First-principles data

Calculations on TlAs in C2/m with r²SCAN+rVV10 yield a unit-cell volume of 217.8 Å³, a number of formula units Z of 4 and a volume per atom of 27.22 Å³.
Calculations on SnSi$_{2}$Ge$_{3}$ in Cc, monoclinic with revPBE yield a conventional cell volume (24 atoms) of 592.6 Å³.
Calculations on BaInSb in Pnma, orthorhombic with PET-OMAD-S (machine-learned potential) yield a unit cell volume of 424.5 Å³ and a number of formula units Z of 4.
Calculations on Na$_{2}$Se$_{3}$ in Cmc2$_{1}$, orthorhombic with vdW-DF-cx yield a volume of the unit cell of 481.9 Å³ and a number of atoms in the cell of 20.
Calculations on ordered Al$_{0.5}$Ga$_{0.5}$As in Pm, monoclinic with LDA yield a unit-cell volume of 356.2 Å³ and a number of atoms in the cell of 16.
With r2SCAN, we obtain for La$_{5}$Ru$_{19}$Sb$_{12}$ in P-62m, hexagonal a cell volume V of 699.5 Å³ and a number of formula units Z of 1.
With PBEsol, we obtain for HoScS$_{3}$ in R32, rhombohedral a cell volume V (hexagonal axes) of 671.4 Å³ and a number of atoms in the cell of 30.
With r²SCAN+rVV10, we obtain for Ba$_{3}$Sr$_{4}$O$_{7}$ in Immm, orthorhombic a unit-cell volume (28 atoms) of 525.3 Å³.